DFT results

Q: What does r2SCAN give for Sr3CaMg8 (R3m)?
A: The second-order elastic constant C11 is 55.2 GPa, the second-order elastic constant C12 is 16.1 GPa, the second-order elastic constant C13 is 12.5 GPa, the second-order elastic constant C33 is 58.5 GPa, the second-order elastic constant C44 is 15.6 GPa and the second-order elastic constant C14 is -4.8 GPa.

Task: estimate the HSE06 result for Sr2Zn2As3 (No. 12).
Answer: calculated band gap E_g 0.66 eV

Q: What does r2SCAN give for HfZrCo (No. 69)?
A: The antiferromagnetic ordering temperature is 182 K, the magnetic transition temperature (MFA) is 227 K, the magnon energy bandwidth is 238 meV and the maximum magnon propagation speed is 77 km/s.

Q: What does HSE06 give for La3RuBr3 (I4132)?
A: The calculated band gap E_g is 0.00 eV.

Q: What does PBEsol give for calcium orthovanadate (No. 14)?
A: The E_form is -2.88 eV per atom.
Experimentally, Ca3V2O8 (R3c) has a formation enthalpy of -3782.5 kJ/mol (298 K).

Task: estimate the r2SCAN result for Zr2AsSe (No. 160).
Answer: crystallographic density D_x 6.83 g/cm^3, energy relative to competing phases 117 meV per atom, cohesive energy of the solid 5.52 eV per atom and electronic DOS g(E_F) 0.69 per eV per atom

Task: estimate the N12 result for Sc2InGa2N5 (No. 2).
Answer: E_form -0.56 eV per atom

Q: What does r2SCAN give for HP-Bi2O3 (P31c)?
A: The elastic shear modulus is 33 GPa and the Young's modulus (Y) is 78 GPa.
In experiments on Bi2O3 (β (tetragonal)), the Young's modulus is 90 GPa (490 nm film on fused quartz, (021) oriented, nanoindentation).

Task: estimate the r²SCAN+rVV10 result for Cs3Ag2PdCl9 (P-3m1).
Answer: atomic volume 26.1 Å3/atom

Q: What does r²SCAN+rVV10 give for MgCrO4·5H2O (No. 2)?
A: The energy above the ground-state hull is 0.0 meV per atom, the cohesive energy of the solid is 4.03 eV per atom and the crystallographic density D_x is 2.08 g/cm^3.
When it is measured, the density is 1.954 g/cm³ (triclinic).

Task: estimate the r²SCAN+rVV10 result for the C2/c Ta6S(10-1)/P21/m hafnium triselenide (001) interface (remark: this method failed a lab check: work of separation).
Answer: work of separation 2.50 J m⁻²

Task: estimate the PBEsol result for TiSnS4 (P21/c) (remark: without LO-TO splitting).
Answer: top zone-centre optical mode 343 cm-1

Task: estimate the HSE06 result for a strontium–vacancy defect pair (SrLa–VO) in A-lanthanum oxide.
Answer: metastable E(-1/-2) - E_VBM 5.16 eV, metastable E_CBM - E(-1/-2) 0.14 eV, metastable E(-2/-3) - E_VBM 5.17 eV and metastable E_CBM - E(-2/-3) 0.14 eV

Q: What does OFR2 give for L12 AuCu3 (Pm-3m)?
A: The electronic density of states near the Fermi level (within about 0.4 eV) is 0.285 states/eV per atom.

Task: estimate the r²SCAN with spin–orbit coupling result for holes in 2H-CuAlO2 (P63/mmc).
Answer: Seebeck coefficient α for a doping density of 1e+18/cm³ at 300 K 874 uV/K, Seebeck coefficient α for a doping density of 1e+19/cm³ at 300 K 676 uV/K, Seebeck coefficient α for a doping density of 1e+20/cm³ at 300 K 477 uV/K and Seebeck coefficient α for a doping density of 1e+21/cm³ at 300 K 275 uV/K

Task: estimate the r²SCANh result for LaAlTiSnO6 (No. 146).
Answer: calculated minimum direct energy gap 2.72 eV, bandgap calculated with spin–orbit coupling (SOC) 2.55 eV, crystallographic density D_x 6.17 g/cm^3 and energy relative to competing phases 126 meV per atom

Q: What does r²SCAN+U give for CuRuTeO6 (No. 15)?
A: The atomic volume is 11.3 Å3/atom.

Task: estimate the HSE06 with r²SCAN's spin-orbit shift result for monolayer magnesium hydroxide stacked on monolayer tin disulfide (remark: unreliable, as it has next to no gap).
Answer: calculated E_g(SnS2) 2.46 eV and calculated E_g(Mg(OH)2) 4.69 eV

Q: What does r²SCAN+rVV10 give for C23H27BrO4 (No. 1)?
A: The second-order elastic constant C11 is 18.9 GPa, the second-order elastic constant C12 is 10.6 GPa, the second-order elastic constant C13 is 6.9 GPa, the second-order elastic constant C22 is 20.4 GPa, the second-order elastic constant C23 is 8.1 GPa and the second-order elastic constant C33 is 19.5 GPa.

Q: What does r2SCAN give for Sc2MnGa5 (No. 139)?
A: The incompressibility is 86 GPa.

Task: estimate the PET-MAD-S 1.6 (machine-learned potential) result for LaAg2Pb2 (No. 139).
Answer: lowest Γ-point phonon frequency excluding acoustic modes (imaginary reported as negative) -26.25 cm-1

Task: estimate the r²SCAN+rVV10 result for RbPrSiSe4 (P21).
Answer: elastic shear modulus 13 GPa and Young's modulus (Y) 34 GPa

Task: estimate the r2SCAN result for Ca2Ir2Pt (Immm).
Answer: bandgap calculated with spin–orbit coupling (SOC) 0.00 eV

Task: estimate the MS1 result for GaAlO3 (No. 155).
Answer: atomic volume 9.1 Å3/atom

Task: estimate the r2SCAN result for Sr2AgZn4In3 (No. 115).
Answer: crystallographic density D_x 6.33 g/cm^3

Q: What does HSE06+D3(BJ) give for MoF6 (Pnma) (+1.5% uniaxial strain along [001], other dimensions held)?
A: The calculated band gap E_g is 5.79 eV.

Q: What does HSE06 give for Cd4HgS4Te (No. 44) (+2% biaxial strain in the (001) plane, other dimensions held)?
A: The lowest Γ-point phonon frequency excluding acoustic modes (imaginary reported as negative) is 31.28 cm-1.

Q: What does r2SCAN give for Ti3NbSb (No. 2)?
A: The ρλ product along the least favorable axis is 39.3 ×10⁻¹⁶ Ω m².

Q: What does HSE06 give for the (010) face of Ba2InSbSe5 (No. 36) (terminated by Se over Se, from the bulk band edges)?
A: The CBM depth below vacuum is 4.30 eV.

Task: estimate the r²SCAN+U+rVV10 result for CaMnI4 (No. 12).
Answer: V_zz(Ca) -0.50 ×10²¹ V/m², (V_xx − V_yy)/V_zz at the Ca site 0.72, absolute value of eQV_zz/h at the calcium nucleus 0.497 MHz, Ca NQR frequency ν_NQR (highest line) 0.101 MHz, V_zz(Mn) 0.53 ×10²¹ V/m² and (V_xx − V_yy)/V_zz at the Mn site 0.84

Q: What does r²SCAN with HSE06 band edges give for a phosphorus dopant on a silicon site (PSi) in Cu2ZnSiTeS3 (No. 8)?
A: The E(+1/0) - E_VBM is 0.88 eV, the E_CBM - E(+1/0) is 0.97 eV, the E(0/-1) - E_VBM is 1.09 eV and the E_CBM - E(0/-1) is 0.76 eV.

Q: What does r2SCAN give for CaYAuIn (No. 99)?
A: The elastic shear modulus is 29.0 GPa, the Young's modulus (Y) is 74.1 GPa, the Poisson coefficient is 0.28, the crystallographic density D_x is 7.18 g/cm^3, the modulus of hydrostatic compression is 55.9 GPa and the A^U is 0.55.